Calculated properties

Calculations on Mg3RuO5 (Cmcm) with r²SCAN yield a crystal density of 4.68 g cm⁻³ and a cohesive energy of 5.11 eV/atom.
With GGA-PBEsol, we obtain for Ru3Rh (P63/mmc) a crystal density of 12.59 g cm⁻³ and a density of states at the Fermi energy of 1.10 per eV per atom.
With r2SCAN+rVV10, we obtain for BaCa2(AsO4)2 (C2/c) (treated as non-magnetic) a crystal density of 4.69 g cm⁻³ and a cohesive energy of 5.27 eV/atom.
Calculations on BiV2O6 (P21/m) with r²SCAN yield a crystal density of 6.23 g cm⁻³, an E_hull (compound itself excluded from the hull) of 52 meV per atom and a cohesive energy of 5.42 eV/atom.
Calculations on ZrFeAl (Imma) with r²SCAN yield a crystal density of 5.95 g cm⁻³, an E_hull (compound itself excluded from the hull) of 6 meV per atom, a cohesive energy of 5.05 eV/atom and a density of states at the Fermi energy of 0.55 per eV per atom.
Calculations on non-crystalline In0.56Ga0.44O1.5 with r2SCAN+rVV10 (remark: a learned potential made the glass) yield a mass per unit volume of 6.315 g cm⁻³, a Young's modulus of 116.110 GPa, a mean cation coordination number of 5.242, a bond length (mean) of 2.057 Å and a formation energy of -1.885 eV/atom.
With r²SCAN, we obtain for K3Na2AlGe2S8 (C2) a crystal density of 2.24 g cm⁻³, an E_hull (compound itself excluded from the hull) of 42 meV per atom and a cohesive energy of 3.61 eV/atom.
Calculations on CaV2O6 (Pnma) with r²SCAN yield a crystal density of 3.80 g cm⁻³, an E_hull (compound itself excluded from the hull) of 16 meV per atom and a cohesive energy of 5.96 eV/atom.
With r²SCAN, we obtain for Pt3Cd2Cu (P-3m1) a crystal density of 15.19 g cm⁻³, a mean NN distance of 2.730 Å, a unit-cell parameter a of 2.881 Å, a unit-cell edge length c of 13.29 Å and a mean distance between the cadmium site and the 12 closest atoms of 2.866 Å.
Calculations on Mg2HfTi2CN4 (Immm) with r²SCAN yield a crystal density of 6.22 g cm⁻³, an E_hull (compound itself excluded from the hull) of 93 meV per atom, a cohesive energy of 6.00 eV/atom and a density of states at the Fermi energy of 0.06 per eV per atom.
Calculations on Sr3Ge2O7 (I4/mmm) with r²SCAN yield a crystal density of 5.91 g cm⁻³, an E_hull (compound itself excluded from the hull) of 69 meV per atom and a cohesive energy of 5.31 eV/atom.
Calculations on HfWO4 (P21/c) with r²SCAN yield a crystal density of 9.97 g cm⁻³, an E_hull (compound itself excluded from the hull) of 37 meV per atom and a cohesive energy of 7.20 eV/atom.
Calculations on Hf3Ni2Si3 (Cmcm) with DFT-LDA yield a crystal density of 10.55 g cm⁻³, an E_hull (compound itself excluded from the hull) of -1 meV per atom and a density of states at the Fermi energy of 0.42 per eV per atom. Experimentally, it has a density of 9.97 g/cm³ (orthorhombic, X-ray density, X-ray diffraction).
Calculations on Y3Se2S (Immm) with r2SCAN+rVV10 yield a crystal density of 5.55 g cm⁻³, an E_hull (compound itself excluded from the hull) of 13 meV per atom, a cohesive energy of 5.70 eV/atom and a density of states at the Fermi energy of 0.45 per eV per atom.
With r²SCAN, we obtain for Ti3WN6 (Cm) a crystal density of 5.28 g cm⁻³, a cohesive energy of 6.34 eV/atom and a density of states at the Fermi energy of 0.24 per eV per atom.
With r2SCAN+rVV10, we obtain for Al2Sn3N4 (P-3m1) a crystal density of 6.05 g cm⁻³, an E_hull (compound itself excluded from the hull) of 218 meV per atom, a cohesive energy of 4.66 eV/atom and a density of states at the Fermi energy of 0.19 per eV per atom.
With r2SCAN+U, we obtain for Sr3Ti5O12 (Ia-3d) a crystal density of 4.29 g cm⁻³ and an E_hull (compound itself excluded from the hull) of 31 meV per atom.
Calculations on Mo2GaC MAX phase (P63/mmc) with GGA-PBEsol yield a crystal density of 8.73 g cm⁻³, an E_hull (compound itself excluded from the hull) of 17 meV per atom and a density of states at the Fermi energy of 0.56 per eV per atom. Measurements on Mo2GaC (P63/mmc) find a density of 8.79 g/cm³ (theoretical density from lattice parameters).
Calculations on MnTaNb (P3m1) with GGA-PBEsol yield a crystal density of 12.00 g cm⁻³, a mean NN distance of 2.640 Å, a unit-cell parameter a of 4.301 Å, a unit-cell edge length c of 2.841 Å and a mean distance between the manganese site and the 14 closest atoms of 2.888 Å.
With r²SCAN, we obtain for CaCdRuZn3 (R3m) a crystal density of 7.232 g cm⁻³, a mean NN distance of 2.708 Å, a mean Ca–neighbor distance (16 nearest neighbors) of 3.125 Å and a mean Cd–neighbor distance (16 nearest neighbors) of 3.125 Å.
With r²SCAN, we obtain for ScPt3Zn2 (P-3m1) (remark: elastically unstable) a crystal density of 13.8 g cm⁻³.
Calculations on Pb3Ni3O11 (Pn-3) with r²SCAN yield a crystal density of 9.09 g cm⁻³, a cohesive energy of 4.07 eV/atom and a density of states at the Fermi energy of 0.388 per eV per atom.
With r²SCAN, we obtain for Cu8As (I4/mmm) a crystal density of 8.98 g cm⁻³, an E_hull (compound itself excluded from the hull) of 28 meV per atom, a cohesive energy of 3.75 eV/atom and a density of states at the Fermi energy of 0.32 per eV per atom.
Calculations on Ag3Ge2 (Pmma) with r²SCAN yield a crystal density of 7.89 g cm⁻³, an E_hull (compound itself excluded from the hull) of 85 meV per atom, a cohesive energy of 3.19 eV/atom and a density of states at the Fermi energy of 0.26 per eV per atom.
Calculations on Sc2Re (R-3m) with r²SCAN yield a crystal density of 7.49 g cm⁻³, an E_hull (compound itself excluded from the hull) of 74 meV per atom, a cohesive energy of 5.32 eV/atom and a density of states at the Fermi energy of 1.03 per eV per atom.
With r²SCAN, we obtain for CaTiF6 (Fm-3m) a crystal density of 2.40 g cm⁻³.
With r²SCAN, we obtain for GaCr3Se5 (C2/m) a crystal density of 5.15 g cm⁻³.
With r²SCAN, we obtain for WRh (P4/mmm) a crystal density of 16.20 g cm⁻³, a mean NN distance of 2.741 Å, a unit-cell parameter a of 2.741 Å, a unit-cell edge length c of 3.910 Å and a mean distance between the rhodium site and the 12 closest atoms of 2.749 Å.
With r²SCAN, we obtain for Mg4ScPS4 (I4/m) a crystal density of 2.77 g cm⁻³, an E_hull (compound itself excluded from the hull) of 62 meV per atom and a cohesive energy of 4.23 eV/atom.
With r2SCAN+rVV10, we obtain for non-crystalline Al0.7Si0.3OxNy (N/(N+O) = 0.32) (remark: a learned potential made the glass) a volumetric mass density of 3.08 g cm⁻³.
With r²SCAN, we obtain for Li2ZnSnS4 (Pc) a crystal density of 3.16 g cm⁻³, an E_hull (compound itself excluded from the hull) of -23 meV per atom and a cohesive energy of 3.50 eV/atom. Experimentally, Li2ZnSnS4 (phase not stated) has a density of 3.173 g/cm³ (calculated from X-ray cell).
Calculations on CuMgV2O6 (P1) with r2SCAN+U yield a crystal density of 4.76 g cm⁻³ and an E_hull (compound itself excluded from the hull) of 40 meV per atom.